Simulation summary

KCeCr2O8 [P-3m1]
functional: r²SCAN+U
total spin moment per formula unit: 1.00 μB

iron tin fluoride FeSn₂F₆ [P1̄, #2]
functional: r²SCAN+U+rVV10
magnetic moment: 0.00 μB/formula unit

Ba₂CdO₆Te [R3̄, #148]
functional: r²SCANh
total magnetic moment: 0.00 μB per formula unit

MoCrAs4 [P2]
functional: GGA-PBEsol
total magnetic moment: 0.00 μB per formula unit

As₂Cr₃O₂Sr₂ [I4/mmm, #139]
functional: r²SCAN+rVV10
magnetic moment per formula unit: 0.00 μB

barium gold silicide BaAuSi [P6̄m2, #187]
functional: GGA-PBE
total magnetic moment: 0.00 μB per formula unit

intermetallic HfFeGa₂ [Cmcm, #63]
functional: r²SCAN+rVV10
remark: another spin order may be lower
total magnetic moment: 1.76 μB/formula unit

cadmium manganese selenide CdMnSe₂ [Cm, #8]
functional: r²SCAN
magnetic moment: 0.00 μB/formula unit

scandium iron ruthenium silicide Sc₃FeRu₂Si₃ [Amm2, #38]
functional: r²SCAN
remark: another spin order may be lower
magnetic moment: 0.58 μB per formula unit

rutile-type CaCl₂
functional: GGA-PBE
net magnetic moment: 0.00 μB per formula unit

FeNO₂Sr [P4/mmm, #123]
functional: GGA-PBE
remark: another spin order may be lower
total magnetization: 2.17 μB per formula unit

intermetallic Ta₃Be₅Sn [R3m, #160]
functional: r²SCAN
magnetic moment: 0.00 μB per formula unit